DFT results

compound  space group  theory  remark  result
Ba4PC  P2/m  DFT (PBEsol)  -  cell volume V 255.1 Å³; number of atoms in the cell 6
Ti6CrOsRu4  Immm  hybrid DFT (HSE06)  doubtful  cell volume V (24 atoms) 346.8 Å³
FeLaNaO6Ta  F-43m, cubic  DFT (r2SCAN)  -  cell volume V (40 atoms) 489.8 Å³
GeMg2O6Si  R3, rhombohedral  revPBE+D3  -  cell volume V (hexagonal axes) 285.3 Å³; number of formula units Z 3; volume per atom 9.510 Å³
CaCd2Rb2Te4  C2/m, monoclinic  SOGGA11  -  cell volume V (18 atoms) 771.9 Å³; volume per atom 42.88 Å³
CuAl2-type FeZr2  -  DFT (LDA)  -  cell volume V (12 atoms) 209.5 Å³
Al2InP3  P3m1, trigonal  PET-OMat-S (machine-learned potential)  -  cell volume V (Z = 1) 135.5 Å³; volume per atom 22.59 Å³
Mn5O14Tl3  R-3m, rhombohedral  r2SCAN+U  -  cell volume V (hexagonal axes) 708.2 Å³; number of atoms in the cell 66
LiPt8  I4/mmm, tetragonal  hybrid DFT (HSE06)  -  cell volume V (Z = 2) 264.0 Å³
Cu2HgO4  I41/a, tetragonal  DFT (r2SCAN)  -  cell volume V (28 atoms) 310.2 Å³; volume per atom 11.08 Å³
Ti2Al3Pt3  R-3m  hybrid DFT (HSE06)  -  cell volume V (hexagonal axes) 726.9 Å³; number of formula units Z 6
SnMgO2  P4mm  optB88-vdW  -  cell volume V (4 atoms) 72.90 Å³